DFT (r2SCAN) predicts that PdF4 (Fdd2) (at 300 K) has a κ_lat of 3.9 W m-1 K-1, a κL (isotopically pure) of 4.0 W m-1 K-1, a κL at 100 nm grain size of 2.9 W m-1 K-1, a lattice component of thermal diffusivity of 1.5 mm²/s, an isochoric volumetric heat capacity of 2.65 MJ/(m³ K) and a heat-capacity-weighted anharmonic linewidth-to-frequency ratio in percent of 2.3.
DFT (r2SCAN) predicts that orthorhombic YLu7O12 (#24) (absolute temperature 600 K) has a κ_lat of 5.6 W m-1 K-1, a κL (isotopically pure) of 5.6 W m-1 K-1, a κL at 100 nm grain size of 3.5 W m-1 K-1, a lattice component of thermal diffusivity of 2.0 mm²/s, an isochoric volumetric heat capacity of 2.79 MJ/(m³ K) and a heat-capacity-weighted anharmonic linewidth-to-frequency ratio in percent of 3.0.
r²SCAN+rVV10 gives triclinic Ba2Te3 (#2) (absolute temperature 300 K) a κ_lat of 1.2 W m-1 K-1, a κL (isotopically pure) of 1.2 W m-1 K-1, a κL at 100 nm grain size of 0.91 W m-1 K-1, a lattice component of thermal diffusivity of 1.2 mm²/s, an isochoric volumetric heat capacity of 0.98 MJ/(m³ K) and a heat-capacity-weighted anharmonic linewidth-to-frequency ratio in percent of 4.9.
DFT (r2SCAN) gives monoclinic NbRhO4 (#13) (absolute temperature 600 K) a κ_lat of 6.6 W m-1 K-1, a κL (isotopically pure) of 6.6 W m-1 K-1, a κL at 100 nm grain size of 4.9 W m-1 K-1, a lattice component of thermal diffusivity of 1.9 mm²/s, an isochoric volumetric heat capacity of 3.46 MJ/(m³ K) and a heat-capacity-weighted anharmonic linewidth-to-frequency ratio in percent of 3.4.
DFT (r2SCAN) gives tetragonal VLaO4 (#88) (absolute temperature 300 K) a κ_lat of 5.0 W m-1 K-1, a κL (isotopically pure) of 5.0 W m-1 K-1, a κL at 100 nm grain size of 3.7 W m-1 K-1, a lattice component of thermal diffusivity of 2.1 mm²/s, an isochoric volumetric heat capacity of 2.34 MJ/(m³ K) and a heat-capacity-weighted anharmonic linewidth-to-frequency ratio in percent of 1.8.
DFT (r2SCAN) predicts that monoclinic ScYO2Se (#11) (absolute temperature 300 K) has a κ_lat of 7.6 W m-1 K-1, a κL (isotopically pure) of 7.7 W m-1 K-1, a κL at 100 nm grain size of 5.2 W m-1 K-1, a lattice component of thermal diffusivity of 3.8 mm²/s, an isochoric volumetric heat capacity of 1.99 MJ/(m³ K) and a heat-capacity-weighted anharmonic linewidth-to-frequency ratio in percent of 1.6.
DFT (r2SCAN) gives hexagonal AlInO3 (#194) (absolute temperature 600 K) a lattice thermal conductivity κL in the a direction of 13 W m-1 K-1, a κph ∥ b of 13 W m-1 K-1 and a LTC along the c-axis of 12 W m-1 K-1.
r²SCAN+rVV10 predicts that trigonal In2Bi4S9 (#165) (absolute temperature 300 K) has a κ_lat of 1.3 W m-1 K-1, a κL (isotopically pure) of 1.3 W m-1 K-1, a κL at 100 nm grain size of 1.1 W m-1 K-1, a lattice component of thermal diffusivity of 0.84 mm²/s, an isochoric volumetric heat capacity of 1.53 MJ/(m³ K) and a heat-capacity-weighted anharmonic linewidth-to-frequency ratio in percent of 5.4.
DFT (r2SCAN) gives Ti2FeNiSb2 (R3m) (at 600 K) a κ_lat of 8.1 W m-1 K-1, a κL (isotopically pure) of 8.2 W m-1 K-1, a κL at 100 nm grain size of 5.5 W m-1 K-1, a lattice component of thermal diffusivity of 3.4 mm²/s, an isochoric volumetric heat capacity of 2.39 MJ/(m³ K) and a heat-capacity-weighted anharmonic linewidth-to-frequency ratio in percent of 1.0.
DFT (r2SCAN) gives orthorhombic Rb2BiMoO8P (#73) (absolute temperature 300 K) a κ_lat of 0.71 W m-1 K-1, a κL (isotopically pure) of 0.71 W m-1 K-1, a κL at 100 nm grain size of 0.68 W m-1 K-1, a lattice component of thermal diffusivity of 0.40 mm²/s and an isochoric volumetric heat capacity of 1.79 MJ/(m³ K).
DFT (r2SCAN) predicts that melilite-type Be2Y2SiO7 (absolute temperature 300 K) has a lattice thermal conductivity κL in the a direction of 7.4 W m-1 K-1, a κph ∥ b of 7.4 W m-1 K-1 and a LTC along the c-axis of 8.3 W m-1 K-1.
DFT (r2SCAN) gives monoclinic CoP2 (#14) (absolute temperature 300 K) a κ_lat of 57 W m-1 K-1, a κL (isotopically pure) of 57 W m-1 K-1, a κL at 100 nm grain size of 29 W m-1 K-1, a lattice component of thermal diffusivity of 22 mm²/s, an isochoric volumetric heat capacity of 2.60 MJ/(m³ K) and a heat-capacity-weighted anharmonic linewidth-to-frequency ratio in percent of 0.17.
DFT (r2SCAN) predicts that tetragonal ordered Sn0.5Ge0.25Si0.25 (#122) (absolute temperature 600 K) has a lattice thermal conductivity κL in the a direction of 26 W m-1 K-1, a κph ∥ b of 26 W m-1 K-1 and a LTC along the c-axis of 24 W m-1 K-1.
DFT (r2SCAN) predicts that kyanite-type Al2GeO5 (P-1) (at 300 K) has a lattice thermal conductivity κL in the a direction of 23 W m-1 K-1, a κph ∥ b of 20 W m-1 K-1 and a LTC along the c-axis of 23 W m-1 K-1.
DFT (r2SCAN) gives MnSc2Se4 (C2/m) (at 300 K) a κ_lat of 2.9 W m-1 K-1, a κL (isotopically pure) of 2.9 W m-1 K-1, a κL at 100 nm grain size of 2.2 W m-1 K-1, a lattice component of thermal diffusivity of 1.7 mm²/s, an isochoric volumetric heat capacity of 1.70 MJ/(m³ K) and a heat-capacity-weighted anharmonic linewidth-to-frequency ratio in percent of 2.1.
DFT (r2SCAN) gives tetragonal Bi2GdO4Br (#123) (absolute temperature 300 K) a κ_lat of 6.6 W m-1 K-1, a κL (isotopically pure) of 6.6 W m-1 K-1, a κL at 100 nm grain size of 4.7 W m-1 K-1, a lattice component of thermal diffusivity of 3.3 mm²/s, an isochoric volumetric heat capacity of 2.02 MJ/(m³ K) and a heat-capacity-weighted anharmonic linewidth-to-frequency ratio in percent of 2.8.
DFT (r2SCAN) predicts that orthorhombic SnBi2CaO8 (#65) (absolute temperature 600 K) has a κ_lat of 5.5 W m-1 K-1, a κL (isotopically pure) of 5.5 W m-1 K-1, a κL at 100 nm grain size of 4.0 W m-1 K-1, a lattice component of thermal diffusivity of 1.9 mm²/s, an isochoric volumetric heat capacity of 2.86 MJ/(m³ K) and a heat-capacity-weighted anharmonic linewidth-to-frequency ratio in percent of 3.8.
DFT (r2SCAN) predicts that KErO2 (R-3m) (at 300 K) has a κ_lat of 10 W m-1 K-1, a κL (isotopically pure) of 10 W m-1 K-1, a κL at 100 nm grain size of 6.9 W m-1 K-1, a lattice component of thermal diffusivity of 4.4 mm²/s, an isochoric volumetric heat capacity of 2.29 MJ/(m³ K) and a heat-capacity-weighted anharmonic linewidth-to-frequency ratio in percent of 1.9.
DFT (r2SCAN) gives rhombohedral Cr3GaZn2Se8 (#166) (absolute temperature 300 K) a lattice thermal conductivity κL in the a direction of 7.9 W m-1 K-1, a κph ∥ b of 7.9 W m-1 K-1 and a LTC along the c-axis of 7.5 W m-1 K-1.
r²SCAN+rVV10 gives rhombohedral LuRbS2 (#166) (absolute temperature 600 K) a κ_lat of 2.3 W m-1 K-1, a κL (isotopically pure) of 2.3 W m-1 K-1, a κL at 100 nm grain size of 1.9 W m-1 K-1, a lattice component of thermal diffusivity of 1.4 mm²/s, an isochoric volumetric heat capacity of 1.59 MJ/(m³ K) and a heat-capacity-weighted anharmonic linewidth-to-frequency ratio in percent of 3.3.
DFT (r2SCAN) predicts that SrScO(AsO4) (C2/c) (at 300 K) has a κ_lat of 2.7 W m-1 K-1, a κL (isotopically pure) of 2.7 W m-1 K-1, a κL at 100 nm grain size of 2.3 W m-1 K-1, a lattice component of thermal diffusivity of 1.2 mm²/s, an isochoric volumetric heat capacity of 2.28 MJ/(m³ K) and a heat-capacity-weighted anharmonic linewidth-to-frequency ratio in percent of 3.4.
DFT (r2SCAN) gives GdBi2AuO6 (P2/m) (at 300 K) a κ_lat of 5.3 W m-1 K-1, a κL (isotopically pure) of 5.3 W m-1 K-1, a κL at 100 nm grain size of 3.6 W m-1 K-1, a lattice component of thermal diffusivity of 2.3 mm²/s, an isochoric volumetric heat capacity of 2.29 MJ/(m³ K) and a heat-capacity-weighted anharmonic linewidth-to-frequency ratio in percent of 3.3.
DFT (r2SCAN) gives L12 Mn3Ge (Pm-3m) (at 600 K) (remark: metallic, and in good metals electrons carry most of the heat; the lattice part leaves out scattering by electrons, so may be too high) a κ_lat of 8.1 W m-1 K-1, a κL (isotopically pure) of 8.2 W m-1 K-1, a κL at 100 nm grain size of 7.3 W m-1 K-1, a lattice component of thermal diffusivity of 2.7 mm²/s, an isochoric volumetric heat capacity of 2.95 MJ/(m³ K) and a heat-capacity-weighted anharmonic linewidth-to-frequency ratio in percent of 1.7.
DFT (r2SCAN) gives CdGaPS (R3m) (at 300 K) a κ_lat of 19 W m-1 K-1, a κL (isotopically pure) of 20 W m-1 K-1, a κL at 100 nm grain size of 8.3 W m-1 K-1, a lattice component of thermal diffusivity of 11 mm²/s, an isochoric volumetric heat capacity of 1.66 MJ/(m³ K) and a heat-capacity-weighted anharmonic linewidth-to-frequency ratio in percent of 0.74.